We ran HSE06 hybrid DFT on a S_i center in orthorhombic Li3BS3 [Pnma] and found that its transition level (+2/0) above E_v is 0.45 eV, its transition level (+2/0) below E_c is 3.68 eV, its transition level (0/−2) above E_v is 2.67 eV and its transition level (0/−2) below E_c is 1.47 eV.
When Tb2Ru2O7 [Fd-3m] is calculated with HSE06 hybrid DFT (remark: 4f levels left out), the theoretical band gap E_g is 1.6 eV.
We ran r2SCAN meta-GGA on brannerite-type V2ZnO6 and found that its isochoric specific heat capacity (298 K) is 0.621 J g⁻¹ K⁻¹.
We ran r2SCAN meta-GGA on monoclinic PuRb2F7 [C2/c] and found that its ΔE_f is -3.3 eV per atom.
We ran r2SCAN+U+rVV10 on triclinic Cr2XeF10 [P-1] and found that its ΔE_f is -2.2 eV per atom.
When a Bi_Se center (site 4 of 5) in triclinic V2Hf3Se10 [P-1] (1 out of 20) is calculated with rVV10, the cell length a is 3.680 angstrom, the length of lattice vector b is 8.911 angstrom, the lattice parameter c is 11.56 angstrom and the change in cell volume per atom is 2.611 %.
When cubic Cr2WV [F-43m] is calculated with r2SCAN meta-GGA, the absorption cross section per particle volume (C_abs/V) for a small sphere immersed in water, 400 to 700 nm is 8.5 μm²/μm³ and the absorption cross section per particle volume (C_abs/V) for a small sphere immersed in water, 700 to 1350 nm is 4.2 μm²/μm³.
We ran HSE06 hybrid DFT on Zn_In–V_In in bixbyite In2O3 and found that its metastable triple acceptor level (−2/−3) above E_v is 2.47 eV and its metastable triple acceptor level (−2/−3) below E_c is 0.14 eV.
When Cu2O4Se-II is calculated with r2SCAN meta-GGA, the n-type DOS effective mass is 7.5 m0, the N_c at room temperature is 5.1e+20 per cm³, the gap to the next-higher conduction band in the same spin channel is 0.00 eV, the hole eff. mass is 15 m0, the m_h* (DOS) is 13 m0 and the VB effective density of states at room temperature is 1.1e+21 per cm³.
We ran HSE06 hybrid DFT on Ga_Si–V_C in 4H-SiC and found that its spin magnetic moment in the +1 charge state is 0 Bohr magnetons, its spin magnetic moment in the 0 charge state is 1 Bohr magnetons and its spin magnetic moment in the -1 charge state is 0 Bohr magnetons.
When tetragonal ordered GaTe0.5Se0.5 [P4mm] is calculated with MACE-MPA-0 (machine-learned potential), the bulk elastic modulus is 39 GPa.
When electron carriers in rhombohedral Ga2SrSb2O7 [R32] is calculated with r2SCAN with spin–orbit coupling, the maximum S²σ/τ at room temperature is 15 ×10¹⁰ W/(m K² s), the maximum S²σ/τ at 600 K is 28 ×10¹⁰ W/(m K² s) and the maximum S²σ/τ at 900 K is 38 ×10¹⁰ W/(m K² s).
We ran HSE06 hybrid DFT on MgLaIrSi2 [I-4m2] and found that its DOS near E_F (about ±0.2 eV) is 0.291 states/eV per atom.
When tetragonal Pb3SnZn2Rh8Fe2 [I4/mmm] (uniaxial strain ε = -1.6% along [001]) is calculated with HSE06 hybrid DFT, the theoretical band gap E_g is 0.0 eV.
We ran r2SCAN meta-GGA on monoclinic Pd2AsTe [P2_1/c] and found that its mean atomic volume is 20 A^3/atom.
We ran GGA-PBEsol on tetragonal Ni2Fe4V5Sc2Sb7 [I-4m2] (remark: the magnetic order is undecided) and found that its largest site-resolved magnetic moment is 0.52 Bohr magnetons, its magnetization is 0.04 T, its magnitude of the spin polarization at the Fermi level is 53 % and its magnetic energy difference ΔE = E_other − E_FM (lowest-energy other order) is 0.0 meV per magnetic atom.